Simulation summary

When GaAlPSb (P3m1) (+1.12% shear strain between [0001] and [11-20]) is calculated with DFT-LDA, the elastic strain energy is 0.279 meV/atom and the shear stress is 0.335 GPa. When B₈FNSc₆ (P3m1, #156) is calculated with r²SCAN, the ρ is 3.74 g/cm3, the E_coh per atom is 6.23 eV atom⁻¹ and the N(E_F) is 0.26 per eV per atom.